Simulation summary

Crystal	Space group	Functional	Result
PtNbSe2Te2	P3m1	rev-vdW-DF2	unit cell volume (Z = 1) 148.0 Å³
Pd4SnSb	P4mm	DFT (r2SCAN)	unit cell volume (Z = 1) 106.8 Å³
Sr2Ti3O8	Pmmn	DFT (r2SCAN)	unit cell volume (26 atoms) 309.9 Å³; volume per atom 11.92 Å³
V3SeCl7	Cm	r2SCAN+U+rVV10	unit cell volume 499.0 Å³; number of atoms in the cell 22; volume per atom 22.68 Å³
zinc germanium nitride (ZnGeN2)	P3m1	AM05	unit cell volume 46.60 Å³; number of atoms in the cell 4
Cu2GaAlS4	Fmm2	MACE-MPA-0 (machine-learned potential)	unit cell volume (32 atoms) 608.2 Å³; volume per atom 19.01 Å³
Ce3LuTe2SeS	Pm	DFT (PBEsol)	unit cell volume (Z = 1) 206.7 Å³
Ba9HfSn8O27	R-3	DFT (r2SCAN)	unit cell volume (hexagonal axes) 1910 Å³; number of formula units Z 3; volume per atom 14.15 Å³